First-principles data

[hybrid DFT (HSE06)] triclinic Hf₇ZrO₁₆ in P1̄, (001) facet, terminated by 2 O over 2 Hf, 2 O, 2 O, 2 Hf, 2 O, 2 O and 2 Hf, from the bulk band edges: E_vac − E_VBM = 7.6 eV